Calculated properties

Within PET-OMat-S (machine-learned potential), YAg2Zn2 (space group I4/mmm) (-1.2% biaxial strain in the (110) plane) is found to have a volume of 19.5 Å³/atom.